Calculated properties

Crystal & Symmetry & Functional & Remark & Result \\
\hline
Mg$_3$P$_2$ (trimagnesium diphosphide) & P-3m1, No. 164 & SevenNet-0 (machine-learned potential) & - & unit-cell volume (Z = 1) 98.22 Å³ \\
Na$_3$Li(SO$_4$)$_2$·6H$_2$O & R3c, No. 161 & r²SCANh & - & conventional cell volume (hexagonal axes, Z = 6) 1814 Å³ \\
Si$_2$C (disilicon carbide) & I4$_1$/amd, No. 141 & MACE-MPA-0 (machine-learned potential) & doubtful: it relaxed to a cell whose proportions differ from the given one's by over 8% & unit cell volume 155.0 Å³; number of atoms in the cell 12; volume per atom 12.92 Å³ \\
Ta$_3$Hg & Pm-3m, No. 221 & r2SCAN meta-GGA & - & unit cell volume (Z = 1) 73.17 Å³ \\
Ga$_4$N$_3$P & Imm2, No. 44 & PBE+D3(BJ) & - & cell volume (16 atoms) 217.8 Å³ \\
ZrHg2 & P4/mmm & r2SCAN meta-GGA & - & conventional cell volume (3 atoms) 80.46 Å³; volume per atom 26.82 Å³ \\
HfSe & P-6m2, No. 187 & SevenNet-l3i5 (machine-learned potential) & - & volume of the unit cell (Z = 1) 39.14 Å³; volume per atom 19.57 Å³ \\
Sc$_3$CuAu$_2$Si$_3$ & Amm2, No. 38 & PET-OMAD-S (machine-learned potential) & - & volume of the conventional unit cell 293.5 Å³; number of atoms in the cell 18 \\
VNiOs$_2$ & Cmcm, No. 63 & r2SCAN meta-GGA & - & unit-cell volume (16 atoms) 205.3 Å³; volume per atom 12.83 Å³ \\
Al$_3$PS$_3$ & Pmm2, No. 25 & optB86b-vdW & - & conventional cell volume (7 atoms) 149.5 Å³ \\
LaGaSe$_2$ & Cm, No. 8 & DFT (PBEsol) & - & unit cell volume (16 atoms) 382.8 Å³; volume per atom 23.92 Å³ \\
MnFe & Cmmm, No. 65 & r2SCAN meta-GGA & doubtful & conventional cell volume 162.3 Å³; number of formula units Z 6 \\
TaV$_2$MoO$_6$ & R3, No. 146 & SevenNet-l3i5 (machine-learned potential) & - & cell volume V (hexagonal axes, Z = 3) 358.7 Å³ \\
Ti$_4$MoSb & P3m1, No. 156 & r2SCAN meta-GGA & - & unit cell volume (6 atoms) 102.5 Å³ \\
Cu$_6$SnWSe$_8$ & F-43m, No. 216 & B3LYP+SOC & - & unit cell volume (64 atoms) 1568 Å³ \\
MnPt$_3$Zn$_2$ & P4/mmm, No. 123 & r2SCAN meta-GGA & - & unit cell volume (6 atoms) 86.04 Å³; volume per atom 14.34 Å³ \\
MnTe (manganese monotelluride) & I4/m, No. 87 & SevenNet-l3i5 (machine-learned potential) & - & cell volume V 441.9 Å³; number of atoms in the cell 16 \\
LiIr3 & Imm2 & r2SCAN meta-GGA & - & unit cell volume (8 atoms) 108.7 Å³; volume per atom 13.59 Å³ \\
Cu2ZnSiSe2Te2 & C2 & PBE0 & - & cell volume (Z = 2) 384.1 Å³ \\
W$_3$S$_5$Se & P3m1, No. 156 & GFN1-xTB (tight binding) & doubtful: it relaxed to a cell whose proportions differ from the given one's by over 8% & unit cell volume (Z = 1) 154.4 Å³ \\
LiCuAg3Zn4 & Imm2 & r2SCAN meta-GGA & - & cell volume 264.2 Å³; number of formula units Z 2; volume per atom 14.68 Å³ \\
CrSiO4(TeO3) & R3 & r²SCAN+rVV10 & - & unit cell volume (hexagonal axes) 478.5 Å³; number of atoms in the cell 30; volume per atom 15.95 Å³ \\
Nb4Au3 & P6/mmm & r2SCAN meta-GGA & - & cell volume V 124.9 Å³; number of formula units Z 1 \\
RbCN & R3m, No. 160 & DFT (PBEsol) & - & unit cell volume (hexagonal axes) 190.4 Å³; number of atoms in the cell 9 \\
CoGeTeO$_6$ & P4$_2$nm, No. 102 & r2SCAN meta-GGA & - & unit cell volume (18 atoms) 186.3 Å³; volume per atom 10.35 Å³ \\
FeGaGe & P4/nmm & vdW-DF3-opt1 & - & volume of the conventional unit cell (Z = 2) 84.46 Å³ \\
NaCu$_3$HfSe$_4$ & P-43m, No. 215 & HSE06 hybrid DFT & - & cell volume (9 atoms) 218.1 Å³; volume per atom 24.23 Å³ \\
zinc-blende indium monophosphide & - & r2SCAN meta-GGA & - & unit cell volume (Z = 4) 205.7 Å³ \\
LiMg & P-6m2, No. 187 & DFT (PBEsol) & - & unit-cell volume 42.03 Å³; number of atoms in the cell 2 \\
CdZn2TeIBr3 & P3m1 & r2SCAN meta-GGA & - & cell volume V 250.8 Å³; number of atoms in the cell 8; volume per atom 31.35 Å³ \\
Ti$_3$GeC & Cmcm, No. 63 & r2SCAN meta-GGA & - & unit cell volume (Z = 4) 277.0 Å³; volume per atom 13.85 Å³ \\
Y2ZrP3 & Fmmm & r2SCAN meta-GGA & - & volume of the unit cell (24 atoms) 508.8 Å³; volume per atom 21.20 Å³ \\